Computed values

SrAu2GaSn (P4/nmm) was studied in r²SCAN, where its unscreened Drude plasma energy equals 5.26 eV, its minimum Drude plasma frequency over polarization directions equals 2.90 eV, its lowest volume plasmon energy E$_{p}$ equals 12.13 eV, its plasmonic quality factor −ε$_{1}$/ε$_{2}$ at 633 nm equals 0.65, its total solar absorptance of an opaque surface equals 33 % and its VLT (10 nm film) equals 30 %.

TiIr$_{5}$ (Cmmm) was studied in r²SCAN, where its unscreened Drude plasma energy equals 5.65 eV, its minimum Drude plasma frequency over polarization directions equals 4.16 eV, its plasmonic quality factor −ε$_{1}$/ε$_{2}$ at 633 nm equals 0.11, its total solar absorptance of an opaque surface equals 30 %, its VLT (10 nm film) equals 10 % and its width of the hyperbolic region equals 0.00 eV.